Computed values

## Sr2HfTcO6 (Fm-3m, No. 225)
r2SCAN shifted to the HSE06 gap results
absorption coefficient at 589 nm from direct transitions: 0.00 per μm
ideal solar cell efficiency η (thickness L = 0.5 μm, direct absorption): 1.8 %

## Rb2NaTiCl6 (Immm, No. 71)
r2SCAN+U+rVV10 shifted to the HSE06 gap results
absorption coefficient at 589 nm from direct transitions: 0.00 per μm
ideal solar cell efficiency η (thickness L = 0.5 μm, direct absorption): 1.5 %